formula	space group	functional	result
rhombohedral Y2SeBr2	#166	r2SCAN+rVV10	ΔE_hull 0.0 meV per atom; energy of cohesion 4.86 eV/atom; density of states at the Fermi level 0.38 per eV per atom; Sommerfeld parameter γ from the bare DOS at E_F 4.45 mJ/(mol K²); mass density 5.04 g cm⁻³
cubic LiMoOsAl intermetallic	#216	r2SCAN	ΔE_hull 0.0 meV per atom; energy of cohesion 5.07 eV/atom; density of states at the Fermi level 0.07 per eV per atom; Sommerfeld parameter γ from the bare DOS at E_F 0.68 mJ/(mol K²); mass density 9.66 g cm⁻³; energy of formation including the spin-orbit interaction -0.333 eV/atom
Mg16CuAl12	Cm	r2SCAN	ΔE_hull 22 meV per atom; energy of cohesion 2.58 eV/atom; density of states at the Fermi level 0.30 per eV per atom; Sommerfeld parameter γ from the bare DOS at E_F 20.3 mJ/(mol K²); mass density 2.30 g cm⁻³
monoclinic Ba4IrPt intermetallic	#15	r2SCAN+rVV10	ΔE_hull 84 meV per atom; energy of cohesion 4.14 eV/atom; density of states at the Fermi level 0.65 per eV per atom; Sommerfeld parameter γ from the bare DOS at E_F 9.18 mJ/(mol K²); mass density 6.16 g cm⁻³; energy of formation including the spin-orbit interaction -0.320 eV/atom
Th4GeAsTe2	P2/m	r2SCAN+rVV10	ΔE_hull 0.0 meV per atom; energy of cohesion 6.00 eV/atom; density of states at the Fermi level 0.70 per eV per atom; Sommerfeld parameter γ from the bare DOS at E_F 13.12 mJ/(mol K²); mass density 9.36 g cm⁻³; energy of formation including the spin-orbit interaction -1.304 eV/atom
orthorhombic LaGaAl intermetallic	#62	r2SCAN	ΔE_hull 77 meV per atom; energy of cohesion 4.07 eV/atom; density of states at the Fermi level 0.54 per eV per atom; Sommerfeld parameter γ from the bare DOS at E_F 3.81 mJ/(mol K²); mass density 5.56 g cm⁻³
rhombohedral manganese cobalt aluminum germanide Mn2Co4AlGe	#166	r2SCAN	ΔE_hull 0.0 meV per atom; energy of cohesion 4.43 eV/atom; density of states at the Fermi level 0.41 per eV per atom; Sommerfeld parameter γ from the bare DOS at E_F 7.68 mJ/(mol K²); mass density 8.10 g cm⁻³
Sr2CaMg2	P4/mbm	r2SCAN	ΔE_hull 71 meV per atom; energy of cohesion 1.83 eV/atom; density of states at the Fermi level 0.98 per eV per atom; Sommerfeld parameter γ from the bare DOS at E_F 11.50 mJ/(mol K²); mass density 2.16 g cm⁻³
cubic nickel iridium copper germanide NiIrCuGe	#216	r2SCAN	ΔE_hull 76 meV per atom; energy of cohesion 5.00 eV/atom; density of states at the Fermi level 0.51 per eV per atom; Sommerfeld parameter γ from the bare DOS at E_F 4.80 mJ/(mol K²); mass density 12.84 g cm⁻³; energy of formation including the spin-orbit interaction -0.111 eV/atom
tetragonal LaNi4Ga8 intermetallic	#139	r2SCAN	ΔE_hull 97 meV per atom; energy of cohesion 3.90 eV/atom; density of states at the Fermi level 0.36 per eV per atom; Sommerfeld parameter γ from the bare DOS at E_F 10.9 mJ/(mol K²); mass density 8.09 g cm⁻³
trigonal niobium chromium gallium carbide Nb3CrGa2C2	#156	r2SCAN	ΔE_hull 55 meV per atom; energy of cohesion 5.92 eV/atom; density of states at the Fermi level 0.40 per eV per atom; Sommerfeld parameter γ from the bare DOS at E_F 7.44 mJ/(mol K²); mass density 7.38 g cm⁻³
monoclinic K2AuTeO6	#12	r2SCAN	ΔE_hull 81 meV per atom; energy of cohesion 3.49 eV/atom; density of states at the Fermi level 0.33 per eV per atom; Sommerfeld parameter γ from the bare DOS at E_F 7.8 mJ/(mol K²); mass density 5.46 g cm⁻³; energy of formation including the spin-orbit interaction -1.052 eV/atom
trigonal AgZn6Al3 intermetallic	#164	r2SCAN	ΔE_hull 30 meV per atom; energy of cohesion 2.24 eV/atom; density of states at the Fermi level 0.25 per eV per atom; Sommerfeld parameter γ from the bare DOS at E_F 6.0 mJ/(mol K²); mass density 6.36 g cm⁻³
tetragonal V5Mo2Rh intermetallic	#139	r2SCAN	ΔE_hull 10 meV per atom; energy of cohesion 5.25 eV/atom; density of states at the Fermi level 0.54 per eV per atom; Sommerfeld parameter γ from the bare DOS at E_F 10.16 mJ/(mol K²); mass density 8.29 g cm⁻³
NbMnFeSn	F-43m	r2SCAN	ΔE_hull 110 meV per atom; energy of cohesion 4.40 eV/atom; density of states at the Fermi level 0.38 per eV per atom; Sommerfeld parameter γ from the bare DOS at E_F 3.56 mJ/(mol K²); mass density 8.64 g cm⁻³; energy of formation including the spin-orbit interaction -0.003 eV/atom
orthorhombic WNi5Pt6 intermetallic	#71	r2SCAN	ΔE_hull 0.0 meV per atom; energy of cohesion 5.63 eV/atom; density of states at the Fermi level 0.68 per eV per atom; Sommerfeld parameter γ from the bare DOS at E_F 19.3 mJ/(mol K²); mass density 16.96 g cm⁻³; energy of formation including the spin-orbit interaction -0.179 eV/atom